Compound	Symmetry	Theory	Result
rhombohedral LiNi5	R32	r2SCAN	cell volume (hexagonal axes, Z = 3) 189.7 Å³
zinc-blende indium antimonide	F-43m	B3LYP	cell volume (8 atoms) 295.6 Å³; volume per atom 36.95 Å³
CdSiO3	R-3c	PBEsol	cell volume (hexagonal axes) 281.1 Å³; number of atoms in the cell 30
hexagonal La5AgPb3	P6_3/mcm	r2SCAN	cell volume 586.6 Å³; number of atoms in the cell 18; volume per atom 32.59 Å³